Simulation summary

crystal; space group; theory; CBM effective mass [m₀]
RuAg3O4; P-1; DFT (r2SCAN); 4.30
C14H28CdN2O12S2; P-1; r2SCAN+rVV10; 1.90